DFT results

Within DFT-PBE, TaW2GeSi5 (space group Cm, #8) is found to have a conventional cell volume of 258.0 Å³ and a number of atoms in the cell of 18.

Within DFT (r2SCAN), Mn2La2C3 (space group C2/m, #12) is found to have a conventional cell volume of 211.7 Å³ and a number of atoms in the cell of 14.

Within BEEF-vdW, CdGeBr6 (space group R-3) is found to have a conventional cell volume (hexagonal axes) of 735.4 Å³, a number of atoms in the cell of 24 and a volume per atom of 30.64 Å³.

Within DFT (r2SCAN), BiPd3 (space group I4/mmm, #139) is found to have a conventional cell volume (16 atoms) of 276.3 Å³.